Cs5Ca10Br2Cl2F21 [Cmcm] by r²SCAN -> volume of the unit cell (Z = 4) 2960 Å³
ScTaFe2 [Fm-3m] by PET-OMat-S (machine-learned potential) -> cell volume (Z = 4) 230.8 Å³
LaTa2O6 [Pnma] by r²SCAN -> unit-cell volume 473.8 Å³, number of atoms in the cell 36
MgZn5S2Se2Te2 [P1] by r²SCAN -> volume of the conventional unit cell (Z = 1) 288.2 Å³, volume per atom 24.01 Å³
ErPtCu4 [F-43m] by PET-OMat-S (machine-learned potential) -> unit cell volume (Z = 4) 345.6 Å³
CsLiTeBr5Cl [P1] by r²SCAN -> unit cell volume (9 atoms) 344.3 Å³
Mg2RuSi2 [C2/m] by r²SCAN -> cell volume V (20 atoms) 335.4 Å³
cobalt sulfate [Pmn21] by r2SCAN+U -> unit-cell volume (Z = 2) 130.0 Å³
ScB3N4 [P-43m] by r²SCAN -> unit cell volume (8 atoms) 62.38 Å³, volume per atom 7.798 Å³
Ga3AlBP5 [Imm2] by GGA-PBEsol -> volume of the unit cell 366.0 Å³, number of atoms in the cell 20
GaAl6P2As5 [R3m] by GFN1-xTB (tight binding) -> conventional cell volume (hexagonal axes, Z = 3) 914.8 Å³
Ga7Ge2Sb9H2 [Amm2] by r²SCAN -> cell volume V (40 atoms) 1111 Å³